Simulation summary

Compound, Symmetry, Functional, Result
Hf3N4, Fd-3m, SevenNet-l3i5+D3(BJ) (machine-learned potential), volume of the conventional unit cell (Z = 8) 732.3 Å³; volume per atom 13.08 Å³
Gd1 Pd1, "Cmcm, no. 63", r2SCAN+rVV10, volume of the conventional unit cell (Z = 4) 179.8 Å³
Sc2ZnC, P63/mmc, GGA-PBEsol, volume of the conventional unit cell (8 atoms) 134.2 Å³
Cd2 Pb1 S1 Se2, "P-3m1, no. 164", optB88-vdW, volume of the conventional unit cell (Z = 1) 146.7 Å³